{"compound": "strontium yttrium oxide (SrY2O4)", "space_group": "Cmcm", "method": "r²SCAN", "conduction-band effective mass [m0]": 0.73}